Computed values

Calculations on HgZn4SSe4 (space group R3m, No. 160) with r2SCAN+rVV10 yield a volume of the conventional unit cell (hexagonal axes) of 688.9 Å³, a number of formula units Z of 3 and a volume per atom of 22.96 Å³. With r2SCAN meta-GGA, we obtain for Zr3Cd2B4 (space group P-3m1, No. 164) a conventional cell volume of 127.8 Å³ and a number of atoms in the cell of 9. Calculations on AlGeTe (space group R-3m, No. 166) with r2SCAN+D4 yield a unit cell volume (hexagonal axes) of 509.2 Å³, a number of formula units Z of 6 and a volume per atom of 28.29 Å³. With r2SCAN meta-GGA, we obtain for UOsB4 (space group Cmmm) a cell volume V of 246.5 Å³ and a number of atoms in the cell of 24. Calculations on spinel ZnAl2Se4 with DFT (PBE) yield a cell volume V of 1221 Å³ and a number of atoms in the cell of 56. Calculations on face-centered cubic Au with vdW-DF3-opt2 yield a cell volume (4 atoms) of 69.92 Å³. With DFT (PBE), we obtain for Cd2TiO4 (space group Pbam, No. 55) a volume of the unit cell of 172.7 Å³ and a number of formula units Z of 2. With r2SCAN+D3(BJ)+SOC, we obtain for Cu2HfAs2 (space group P-3m1, No. 164) a volume of the unit cell of 83.06 Å³ and a number of formula units Z of 1. With optB86b-vdW, we obtain for CsAgS (space group Cmcm, No. 63) a volume of the conventional unit cell of 388.0 Å³ and a number of atoms in the cell of 12. With HSE06 hybrid DFT, we obtain for BaHgSe2 (space group Pmc21, No. 26) a unit cell volume (16 atoms) of 509.8 Å³. Calculations on Sr2Ir (space group C2/m, No. 12) with HSE12s+SOC yield a unit cell volume of 389.7 Å³ and a number of formula units Z of 4. With PET-OMat-S (machine-learned potential), we obtain for CdTe (space group R3m, No. 160) a unit cell volume (hexagonal axes, Z = 15) of 1091 Å³.